Within PBEsol, BaSr3Pd in Pm-3m is found to have a unit cell volume of 219.3 Å³ and a number of atoms in the cell of 5.

MnHgS2 in Pmc21 was studied in PBEsol (remark: not the ground state), where its unit cell volume (Z = 2) equals 183.8 Å³.

Within PBE, PtNiSi in F-43m is found to have a unit cell volume of 176.9 Å³ and a number of formula units Z of 4.

SrCuIn2 in Cmcm was studied in r²SCAN, where its unit cell volume (16 atoms) equals 394.2 Å³ and its volume per atom equals 24.64 Å³.

Within PBEsol, FeRhSi in P-62m is found to have a unit cell volume of 116.3 Å³ and a number of atoms in the cell of 9.

nickel monoaluminide (NiAl) in P213 was studied in LDA, where its unit cell volume (8 atoms) equals 93.14 Å³.

Hf2Ni12P7 in P-6 was studied in r²SCAN, where its unit cell volume equals 245.1 Å³ and its number of formula units Z equals 1.

Within r²SCAN, Nb4N3 in Cmmm is found to have a unit cell volume (Z = 2) of 166.5 Å³.

CaAg2La in Fm-3m was studied in PBEsol, where its unit cell volume (Z = 4) equals 404.5 Å³.

B2 ScAl was studied in AM05, where its unit cell volume equals 37.46 Å³ and its number of atoms in the cell equals 2.

Within SevenNet-l3i5 (machine-learned potential), SnPb4CGe4 in I-4m2 is found to have a unit cell volume of 593.2 Å³ and a number of formula units Z of 2.

Within PET-MAD-S 1.6 (machine-learned potential), Cd3Zn3Se5Te in P3m1 is found to have a unit cell volume of 320.5 Å³ and a number of formula units Z of 1.

Within SevenNet-l3i5 (machine-learned potential), Cd2Cu3Ga in P63/mmc is found to have a unit cell volume of 184.3 Å³ and a number of atoms in the cell of 12.

La5Mo2O12 in P1 was studied in r2SCAN+U, where its unit cell volume (19 atoms) equals 295.1 Å³.

Within r²SCAN, SnGeSi4 in P3m1 is found to have a unit cell volume of 136.5 Å³ and a number of formula units Z of 1.

Pb3MoO6 in C2/c was studied in r2SCAN+rVV10, where its unit cell volume equals 1336 Å³ and its number of atoms in the cell equals 80.

Ca2Sr6NiPd in Amm2 was studied in PBEsol, where its unit cell volume (Z = 2) equals 809.1 Å³.

B8P6SbAs in Amm2 was studied in GFN1-xTB (tight binding), where its unit cell volume equals 403.7 Å³ and its number of atoms in the cell equals 32.

Within r²SCAN, La2ScNi2PtC4 in P21/c is found to have a unit cell volume of 618.0 Å³ and a number of formula units Z of 4.

Cu2Al2Si3P4Se4 in P-4 was studied in HSEsol, where its unit cell volume equals 298.4 Å³, its number of atoms in the cell equals 15 and its volume per atom equals 19.89 Å³.

Cs2LiIrBr6 in P-3m1 was studied in HSE06, where its unit cell volume equals 332.1 Å³ and its number of formula units Z equals 1.

Within r²SCAN, TaSi in Pnma is found to have a unit cell volume of 128.6 Å³, a number of atoms in the cell of 8 and a volume per atom of 16.08 Å³.

Within r2SCAN0, Eu in Im-3m is found to have a unit cell volume (2 atoms) of 98.18 Å³.

TaPt6Sn in P4/mmm was studied in r²SCAN, where its unit cell volume (8 atoms) equals 128.3 Å³.